Calculated properties

* Mg3Ti4 (space group P6/mmm, hexagonal): GGA-PBEsol unit cell volume (7 atoms) 128.1 Å³
* WNbSiP (space group Imm2, orthorhombic): r2SCAN+D3(BJ)-ATM volume of the unit cell 122.5 Å³, number of atoms in the cell 8
* Sb2VFeO6 (space group R3): PET-OMat-S (machine-learned potential) (remark: not the ground state) unit cell volume (hexagonal axes, 30 atoms) 410.0 Å³
* Ti3O5 (space group Cmcm, orthorhombic): GGA-PBEsol unit cell volume 363.9 Å³, number of formula units Z 4
* Zn3Zr5 (space group Cmmm, orthorhombic): r²SCAN volume of the conventional unit cell 314.2 Å³, number of atoms in the cell 16
* AuCaSrP (space group Cm, monoclinic): PBEsol+D3(BJ) unit-cell volume 425.8 Å³, number of atoms in the cell 16, volume per atom 26.61 Å³
* Hf2OSe3 (space group P-3m1): r2SCAN+rVV10 unit-cell volume (12 atoms) 258.2 Å³, volume per atom 21.52 Å³
* In3Zn3Ir4 (space group P2/m, monoclinic): r²SCAN unit cell volume (10 atoms) 176.2 Å³
* Al2SrTe4 (space group P4/nbm, tetragonal): GGA-PBE unit cell volume (Z = 2) 475.9 Å³, volume per atom 33.99 Å³
* SiSn (space group P3m1, trigonal): WC volume of the conventional unit cell (6 atoms) 161.2 Å³
* Sn4PtRhBa2 (space group Amm2, orthorhombic): r²SCAN volume of the conventional unit cell 434.9 Å³, number of atoms in the cell 16
* HgZnSeTe (space group Pmm2, orthorhombic): SevenNet-0 (machine-learned potential) unit cell volume 120.3 Å³, number of formula units Z 1